L12 InPt3 / PET-MAD-S 1.6 (machine-learned potential) (remark: without LO-TO splitting) / highest-frequency Γ mode without LO–TO splitting: 178 cm-1
chalcopyrite AlCuTe2 / r2SCAN and r2SCAN+rVV10 (remark: signs depend on the cell's orientation) / lattice contribution to the linear electro-optic coefficient r41: -0.31 pm/V / lattice contribution to the linear electro-optic coefficient r63: -0.21 pm/V